DFT results

With r²SCAN+U+rVV10, we obtain for Sr₂VCl₆ [P2₁/c, no. 14] a magnetic moment per formula unit of 3.00 μB.
With r2SCAN meta-GGA, we obtain for LaRh₃Cu₂ [P6/mmm, no. 191] a magnetic moment per formula unit of 0.00 μB.
Calculations on CuHg₂InSe₄ [I-42m, no. 121] with r²SCAN+rVV10 yield a magnetic moment per formula unit of 0.00 μB.
With r2SCAN meta-GGA, we obtain for Cs₃PdC₂ [P6₃22, no. 182] a magnetic moment per formula unit of 0.00 μB.
Calculations on LiGaS2 [P-4m2] with r²SCAN+rVV10 yield a magnetic moment per formula unit of 0.00 μB.
Calculations on NaGaVO₄ [I-4, no. 82] with r2SCAN meta-GGA (remark: another spin order may be lower) yield a magnetic moment per formula unit of 1.00 μB.
With r2SCAN meta-GGA, we obtain for CaHgGeO₄ [Cmcm, no. 63] a magnetic moment per formula unit of 0.00 μB.
With r²SCANh, we obtain for LiYS₂ [I4₁/amd, no. 141] a magnetic moment per formula unit of 0.00 μB.
Calculations on PbHSBr [C2/m, no. 12] with r²SCAN+rVV10 yield a magnetic moment per formula unit of 0.00 μB.
With r²SCANh, we obtain for rutile MnF₂ a magnetic moment per formula unit of 0.00 μB.
Calculations on Sc2TaMnC4 [P63/mmc] with r2SCAN meta-GGA yield a magnetic moment per formula unit of 0.00 μB.
With r2SCAN meta-GGA, we obtain for Er₃Ru₂Ge₃ [Cmcm, no. 63] (remark: 4f moments left out) a magnetic moment per formula unit of 0.00 μB.